Simulation summary

1. Cu2Al2Se3S (C2): DFT (r2SCAN) (remark: signs depend on the cell's orientation) electro-optical coefficient r63 -0.47 pm/V, electro-optical coefficient r52 -0.41 pm/V
2. InSe3 (P1): r2SCAN and r2SCAN+rVV10 (remark: signs depend on the cell's orientation) electro-optical coefficient r33 2.22 pm/V, electro-optical coefficient r43 -1.84 pm/V, electro-optical coefficient r13 -1.77 pm/V, electro-optical coefficient r51 -1.77 pm/V, electro-optical coefficient r63 1.74 pm/V, electro-optical coefficient r62 -1.39 pm/V
3. SbSeS5 (No. 1): r2SCAN and r2SCAN+rVV10 (remark: signs depend on the cell's orientation) electro-optical coefficient r32 -3.37 pm/V, electro-optical coefficient r53 3.17 pm/V, electro-optical coefficient r41 2.91 pm/V, electro-optical coefficient r11 2.08 pm/V, electro-optical coefficient r21 2.00 pm/V, electro-optical coefficient r52 1.84 pm/V
4. Nb2P4O15 (No. 4): DFT (r2SCAN) (remark: signs depend on the cell's orientation) electro-optical coefficient r41 0.01 pm/V, electro-optical coefficient r12 0.00 pm/V
5. W2MoTe6 (No. 187): r2SCAN and r2SCAN+rVV10 (remark: signs depend on the cell's orientation) electro-optical coefficient r22 0.31 pm/V
6. Zn3TeS2 (No. 9): DFT (r2SCAN) (remark: signs depend on the cell's orientation) electro-optical coefficient r23 -1.25 pm/V, electro-optical coefficient r13 -1.20 pm/V, electro-optical coefficient r31 0.05 pm/V, electro-optical coefficient r53 0.01 pm/V
7. tetragonal Na3SbS4 (No. 114): DFT (r2SCAN) (remark: signs depend on the cell's orientation) electro-optical coefficient r63 4.55 pm/V, electro-optical coefficient r41 3.10 pm/V
8. Zn2GeSiN4 (No. 82): DFT (r2SCAN) (remark: signs depend on the cell's orientation) electro-optical coefficient r41 -0.43 pm/V, electro-optical coefficient r63 -0.41 pm/V, electro-optical coefficient r51 0.16 pm/V, electro-optical coefficient r13 0.12 pm/V
9. Y2AgCuO4 (No. 187): DFT (r2SCAN) (remark: signs depend on the cell's orientation) electro-optical coefficient r22 -0.45 pm/V
10. CaAu2GeSe2S2 (No. 5): r2SCAN and r2SCAN+rVV10 (remark: signs depend on the cell's orientation) electro-optical coefficient r12 1.81 pm/V, electro-optical coefficient r41 1.15 pm/V, electro-optical coefficient r63 -1.13 pm/V, electro-optical coefficient r43 -1.06 pm/V, electro-optical coefficient r32 -0.84 pm/V, electro-optical coefficient r22 0.53 pm/V
11. LaV3O9 (No. 20): DFT (r2SCAN) (remark: signs depend on the cell's orientation) electro-optical coefficient r41 2.46 pm/V, electro-optical coefficient r52 2.20 pm/V, electro-optical coefficient r63 1.88 pm/V
12. Nb2Si2O8(SO4) (Cc): DFT (r2SCAN) (remark: signs depend on the cell's orientation) electro-optical coefficient r11 1.62 pm/V, electro-optical coefficient r23 1.53 pm/V, electro-optical coefficient r42 1.20 pm/V, electro-optical coefficient r33 1.01 pm/V, electro-optical coefficient r13 -0.82 pm/V, electro-optical coefficient r31 0.65 pm/V
13. TaRuAs (No. 216): DFT (r2SCAN) (remark: signs depend on the cell's orientation) electro-optical coefficient r41 -0.74 pm/V